First-principles data

Within PBEsol+DMFT, monoclinic Fe2CoSe4 (C2/m) is found to have a coefficient of the T-linear term in the electronic heat capacity of 34.006 mJ/(mol K²).
hexagonal AlPdLa (P-62m) was studied in r2SCAN meta-GGA, where its E above hull equals 0.0 meV atom⁻¹, its E_coh equals 4.71 eV/atom, its Fermi-level density of states equals 0.68 per eV per atom, its band-structure Sommerfeld coefficient γ_band equals 4.83 mJ/(mol K²) and its mass density equals 6.84 g/cm^3.
Pt3In2 with Zn substituted for 4 of the 8 In atoms was studied in r2SCAN meta-GGA (remark: it fails the test of stability), where its (V_compound − V_elements)/V_elements equals 1.20 %, its formation enthalpy ΔH_f equals -0.479 eV/atom and its energy above the convex hull of competing phases equals 0.084 eV/atom.
trigonal ScAgS2 (P3m1) was studied in DFT (PBEsol), where its absolute entropy at 298.15 K equals 141.76 J/(mol K) and its long-wavelength refractive index n_∞ averaged over polarisation directions equals 2.984.